When BaLu2Hf4S12 in C2/m is calculated with r2SCANh, the magnetic moment per formula unit is 0.00 μB.
When In7AlSb8 in F-43m is calculated with HSE06+D3, the magnetic moment per formula unit is 0.00 μB.
We ran PBE+U on Rb2Ni3TiF12 in R-3m (remark: another spin order may be lower) and found that its magnetic moment per formula unit is 2.00 μB.
When Y2Pt6Cu11 in R-3m is calculated with r²SCAN, the magnetic moment per formula unit is 0.00 μB.
We ran r²SCAN on Nd3Ni6Si2 in Im-3m (remark: 4f moments left out) and found that its magnetic moment per formula unit is 0.00 μB.
When Bi2Cd3Al2Te3 in R3m is calculated with r2SCAN+rVV10, the magnetic moment per formula unit is 0.00 μB.
We ran HSE on antiperovskite Co3CuN and found that its magnetic moment per formula unit is 5.44 μB.
When KZn4AsP2 in R3m is calculated with r²SCAN, the magnetic moment per formula unit is 0.00 μB.